Cu$_3$Al(100) on a Ho$_2$O$_2$Se(0001) substrate
functional: r2SCAN+rVV10
remark: this method failed a lab check: work of separation
ideal work of separation: 1.05 J m-2